Computed values

## InAl₂P₂As [P3m1]
TPSS results
harmonic average of the effective mass of holes over crystal directions: 0.268 m0

## La3Ga5SnO14 [P321], -2% biaxial strain in the (0001) plane
r2SCAN meta-GGA results
remark: doubtful
harmonic average of the effective mass of holes over crystal directions: 3.312 m0

## Li₂TlRhO₄ [P2/m]
r²SCAN+D3(BJ)-ATM results
harmonic average of the effective mass of holes over crystal directions: 1.381 m0

## SrCa₂Se₃ [P-3m1]
DFT (PBEsol) results
harmonic average of the effective mass of holes over crystal directions: 0.383 m0
Voigt–Reuss–Hill shear modulus: 32.49 GPa
Hill Young's modulus EH: 80.05 GPa
second-order elastic constant C11: 90.19 GPa
second-order elastic constant C12: 25.69 GPa

## Sr₂MgCl₆ [C2/m]
SOGGA results
remark: doubtful
harmonic average of the effective mass of holes over crystal directions: 2.168 m0

## ordered ZnS₀.₈Se₀.₂ [Cm]
WC results
harmonic average of the effective mass of holes over crystal directions: 0.364 m0

## wurtzite CdSe [P63mc]
mBJ results
harmonic average of the effective mass of holes over crystal directions: 0.424 m0
measured: hole mass = 0.6 m_e (density-of-states)

## FrLiHgTeSe [C2221]
r²SCAN+D3(BJ) results
harmonic average of the effective mass of holes over crystal directions: 0.403 m0

## half-Heusler yttrium platinum antimonide
DFT (PBEsol) results
harmonic average of the effective mass of holes over crystal directions: 0.097 m0

## La₂CF₂ [R-3m]
rev-vdW-DF2 results
remark: doubtful: two programs disagree under rev-vdW-DF2
harmonic average of the effective mass of holes over crystal directions: 1.795 m0

## Cd₂Mg₂ZnSe₅ [R3m]
r2SCAN meta-GGA results
harmonic average of the effective mass of holes over crystal directions: 0.424 m0

## SnC₂N₂Se₂ [P-1]
r²SCAN+rVV10 results
harmonic average of the effective mass of holes over crystal directions: 0.642 m0